First-principles data

| crystal | symmetry | case | theory | remark | result |
|---|---|---|---|---|---|
| TaAl₃Sr₃Si₂O₁₄ | P321 | at 300 K | r²SCAN | - | phonon thermal conductivity (κph) 2.8 W/m-K; lattice thermal conductivity without isotope scattering 2.8 W/m-K; lattice thermal conductivity at a crystallite size of 100 nm 2.2 W/m-K; phononic thermal diffusivity 1.2 mm²/s; volumetric heat capacity at constant volume 2.26 MJ/(m³ K); heat-capacity-weighted relative anharmonic linewidth (% of phonon frequency) 2.1 |
| GaIn₇P₈ | F4̄3m | at 600 K | r2SCAN+rVV10 | - | phonon thermal conductivity (κph) 17 W/m-K; lattice thermal conductivity without isotope scattering 17 W/m-K; lattice thermal conductivity at a crystallite size of 100 nm 6.5 W/m-K; phononic thermal diffusivity 10 mm²/s; volumetric heat capacity at constant volume 1.63 MJ/(m³ K); heat-capacity-weighted relative anharmonic linewidth (% of phonon frequency) 0.87 |
| HfS₃ | P2₁/m | at 600 K | r2SCAN+rVV10 | - | phonon thermal conductivity (κph) 5.5 W/m-K; lattice thermal conductivity without isotope scattering 5.5 W/m-K; lattice thermal conductivity at a crystallite size of 100 nm 3.6 W/m-K; phononic thermal diffusivity 2.8 mm²/s; volumetric heat capacity at constant volume 1.96 MJ/(m³ K); heat-capacity-weighted relative anharmonic linewidth (% of phonon frequency) 3.2 |
| MgO | P6₃mc | at 600 K | r²SCAN | - | lattice contribution to the thermal conductivity parallel to a 42 W/m-K; lattice thermal conductivity along [010] 42 W/m-K; c-axis lattice thermal conductivity 35 W/m-K |
| YGd₇O₁₂ | I2₁2₁2₁ | at 600 K | r²SCAN | - | lattice contribution to the thermal conductivity parallel to a 4.6 W/m-K; lattice thermal conductivity along [010] 4.6 W/m-K; c-axis lattice thermal conductivity 4.5 W/m-K |
| Pd₂B | Pnnm | at 600 K | r²SCAN | metallic, and in good metals electrons carry most of the heat; by r2SCAN, their part is 65 W/(m K) at 300 K; the lattice part leaves out scattering by electrons, so may be too high | lattice contribution to the thermal conductivity parallel to a 1.9 W/m-K; lattice thermal conductivity along [010] 2.1 W/m-K; c-axis lattice thermal conductivity 2.4 W/m-K |
| IrAlMnO₆ | P3̄1c | at 600 K | r2SCAN+U | metallic, and in good metals electrons carry most of the heat; the lattice part leaves out scattering by electrons, so may be too high | phonon thermal conductivity (κph) 4.5 W/m-K; lattice thermal conductivity without isotope scattering 4.5 W/m-K; lattice thermal conductivity at a crystallite size of 100 nm 3.8 W/m-K; phononic thermal diffusivity 1.1 mm²/s; volumetric heat capacity at constant volume 3.96 MJ/(m³ K); heat-capacity-weighted relative anharmonic linewidth (% of phonon frequency) 2.8 |
| Na3FeO3 | P21/c | at 300 K | r2SCAN+U | - | phonon thermal conductivity (κph) 2.9 W/m-K; lattice thermal conductivity without isotope scattering 2.9 W/m-K; lattice thermal conductivity at a crystallite size of 100 nm 2.4 W/m-K; phononic thermal diffusivity 1.1 mm²/s; volumetric heat capacity at constant volume 2.57 MJ/(m³ K); heat-capacity-weighted relative anharmonic linewidth (% of phonon frequency) 3.3 |
| PdNb₂Se₂S₄ | C2/m | at 300 K | r2SCAN+rVV10 | - | lattice contribution to the thermal conductivity parallel to a 2.7 W/m-K; lattice thermal conductivity along [010] 28 W/m-K; c-axis lattice thermal conductivity 12 W/m-K |
| Co₂VScSb₂ | Pmn2₁ | at 300 K | r²SCAN | - | lattice contribution to the thermal conductivity parallel to a 12 W/m-K; lattice thermal conductivity along [010] 9.2 W/m-K; c-axis lattice thermal conductivity 12 W/m-K |
| MoZr₂O₆ | P1̄ | at 600 K | r2SCAN+U | - | phonon thermal conductivity (κph) 8.4 W/m-K; lattice thermal conductivity without isotope scattering 8.5 W/m-K; lattice thermal conductivity at a crystallite size of 100 nm 6.3 W/m-K; phononic thermal diffusivity 2.5 mm²/s; volumetric heat capacity at constant volume 3.37 MJ/(m³ K); heat-capacity-weighted relative anharmonic linewidth (% of phonon frequency) 3.1 |
| FeCuYBaO₅ | P4mm | at 600 K | r2SCAN+U | - | lattice contribution to the thermal conductivity parallel to a 3.2 W/m-K; lattice thermal conductivity along [010] 3.2 W/m-K; c-axis lattice thermal conductivity 1.4 W/m-K |